Calculated properties

ordered In0.5Ga0.5Sb0.5As0.5 in No. 156
functional: DFT-PBE
unit cell volume (4 atoms): 118.8 Å³

antimony(III) telluride in No. 166
functional: DFT (LDA)
unit-cell volume (hexagonal axes): 457.0 Å³
number of formula units Z: 3